First-principles data

We ran HISS on Al2Pt5Zn (Cmmm, orthorhombic) and found that its N(E) within ~0.2 eV of EF is 0.126 states/eV per atom.
We ran LDA on Ge3Sn (P3m1, trigonal) and found that its N(E) within ~0.2 eV of EF is 0.191 states/eV per atom.
We ran HSE06 on TaHf4VC3 (P3m1) (on the lattice of TaNb4VC3) (remark: doubtful) and found that its N(E) within ~0.2 eV of EF is 0.620 states/eV per atom.
When C4NbTa5 (P4/m, tetragonal) is calculated with HSE06, the N(E) within ~0.2 eV of EF is 0.323 states/eV per atom.
When MoAs2 (Cmc21) is calculated with HSE06, the N(E) within ~0.2 eV of EF is 0.093 states/eV per atom.
When GaHf2N (P63/mmc, hexagonal) (+1.5% uniaxial strain along [1-100]) is calculated with LDA (remark: doubtful), the N(E) within ~0.2 eV of EF is 0.304 states/eV per atom.
When Co2Fe3 (C2/c, monoclinic) is calculated with PBEsol, the N(E) within ~0.2 eV of EF is 1.538 states/eV per atom, the Voigt–Reuss–Hill shear modulus is 166.1 GPa, the isotropic Young's modulus in the Voigt–Reuss–Hill (VRH) scheme is 423.2 GPa, the ν (Hill average) is 0.274, the polycrystalline longitudinal elastic wave velocity vl is 7.440 km/s and the transverse elastic wave velocity in the polycrystal is 4.152 km/s.
We ran PBEsol on AgInSe2 (R-3m) (+1.5% uniaxial strain along [1-100]) and found that its N(E) within ~0.2 eV of EF is 0.369 states/eV per atom, its average Fermi velocity is 4.674 10⁵ m/s, its strain energy is 1.002 meV/atom and its applied uniaxial stress (σ > 0 for tension) is 1.032 GPa.
We ran PBEsol on In2B3As2Sb3 (Imm2) and found that its N(E) within ~0.2 eV of EF is 0.204 states/eV per atom.
When epsilon1-Cu3Ge (Pmmn, orthorhombic) (+1% biaxial strain in the (001) plane) is calculated with LDA, the N(E) within ~0.2 eV of EF is 0.261 states/eV per atom.
We ran N12 on a (101) film of Ca5Ag4Zn (about 7 Å thick ({510} on the underlying cubic axes), with Cu for the outermost Ag) and found that its N(E) within ~0.2 eV of EF is 0.645 states/eV per atom.
When the (100) surface of Ti7Rh (Immm) (7.7 Å film) is calculated with BEEF-vdW, the N(E) within ~0.2 eV of EF is 1.506 states/eV per atom.
We ran HSE06 on the (001) face of InSn (Pmmn, orthorhombic) (13.4 Å film) and found that its N(E) within ~0.2 eV of EF is 0.324 states/eV per atom.
When Au4CaIn2 (I4/mmm, tetragonal) (-3% biaxial strain in the (100) plane) is calculated with M06-SX, the N(E) within ~0.2 eV of EF is 0.252 states/eV per atom.
When CMo2 (P-3m1) (+1.5% biaxial strain in the (10-10) plane) is calculated with HSE06, the N(E) within ~0.2 eV of EF is 0.398 states/eV per atom, the average Fermi velocity is 7.472 10⁵ m/s, the strain energy is 10.79 meV/atom and the direction-averaged in-plane stress σip (positive for tension) is 9.009 GPa.
We ran PBEsol on Ge2Mg4NiPd (P-6m2, hexagonal) (on the lattice of Mg4PtPdGe2) and found that its N(E) within ~0.2 eV of EF is 0.278 states/eV per atom.
We ran N12 on GaIn2Sn3Sr2Zn2 (C2, monoclinic) and found that its N(E) within ~0.2 eV of EF is 0.318 states/eV per atom.
When L12 Rh3V is calculated with SCAN, the N(E) within ~0.2 eV of EF is 0.517 states/eV per atom and the average Fermi velocity is 5.257 10⁵ m/s.
We ran PBEsol on the (10-10) face of HfZr2 (P6/mmm, hexagonal) (4.3 Å film) and found that its N(E) within ~0.2 eV of EF is 1.795 states/eV per atom.
We ran BEEF-vdW on La2Ir5PtCd (Cm) and found that its N(E) within ~0.2 eV of EF is 0.925 states/eV per atom.
When the (11-20) face of IrRhSi2Zn4 (P-6m2, hexagonal) (4.0 Å film) is calculated with r2SCAN+SOC, the N(E) within ~0.2 eV of EF is 0.544 states/eV per atom.
When NO3Y4 (Pm-3m, cubic) is calculated with GAM, the N(E) within ~0.2 eV of EF is 0.346 states/eV per atom, the Voigt–Reuss–Hill shear modulus is 85.70 GPa, the isotropic Young's modulus in the Voigt–Reuss–Hill (VRH) scheme is 212.2 GPa, the stiffness matrix element C11 is 273.5 GPa, the stiffness matrix element C12 is 65.78 GPa and the stiffness matrix element C44 is 75.36 GPa.
When AlC2GaNb6 (Amm2, orthorhombic) (+2% biaxial strain in the (010) plane) is calculated with PBEsol (remark: doubtful: the average over energy may be far from the value at the Fermi level itself, and can even change the other way), the N(E) within ~0.2 eV of EF is 0.448 states/eV per atom.
We ran SOGGA on Zr2Ti2Au (Cmmm) and found that its N(E) within ~0.2 eV of EF is 1.059 states/eV per atom.
When LaAuZn3 (I4mm) is calculated with r2SCAN+SOC, the N(E) within ~0.2 eV of EF is 0.654 states/eV per atom.
We ran HSE06 on Ir3La2MnP4 (P-4m2, tetragonal) and found that its N(E) within ~0.2 eV of EF is 0.279 states/eV per atom.
We ran OFR2 on BiSnTl (R3m, rhombohedral) and found that its N(E) within ~0.2 eV of EF is 0.353 states/eV per atom and its average Fermi velocity is 6.446 10⁵ m/s.
We ran HSE06 on C4Ge3Si (R3m, rhombohedral) and found that its N(E) within ~0.2 eV of EF is 0.128 states/eV per atom.
We ran r2SCAN on CGe7 (Amm2, orthorhombic) (-1.6% biaxial strain in the (001) plane) and found that its N(E) within ~0.2 eV of EF is 0.084 states/eV per atom, its strain energy is 5.081 meV/atom and its direction-averaged in-plane stress σip (positive for tension) is -2.577 GPa.
When CuNiSn4 (P4/mmm, tetragonal) is calculated with HSE06, the N(E) within ~0.2 eV of EF is 0.339 states/eV per atom.
When the (0001) face of Sn2Ta (P6222, hexagonal) (9.8 Å film) is calculated with optPBE-vdW, the N(E) within ~0.2 eV of EF is 1.017 states/eV per atom.
We ran r2SCAN on AgAl2Cu3Ir2 (R3m, rhombohedral) (on the lattice of Ni2AgCu3Al2) and found that its N(E) within ~0.2 eV of EF is 0.380 states/eV per atom.